| Crystal | Functional | Remark | AF thermal conductivity at 100 K [W m-1 K-1] | AF thermal conductivity at 150 K [W m-1 K-1] | AF thermal conductivity at 200 K [W m-1 K-1] | AF thermal conductivity at 250 K [W m-1 K-1] | AF thermal conductivity at 400 K [W m-1 K-1] | AF thermal conductivity at 500 K [W m-1 K-1] |
|---|---|---|---|---|---|---|---|---|
| non-crystalline indium tin oxide (Sn/(In+Sn) = 0.33) | r²SCAN+rVV10 | a learned potential made the glass; this method failed its lab check; its conductivities tend to be low | 0.445 | 0.586 | 0.685 | 0.753 | 0.857 | 0.887 |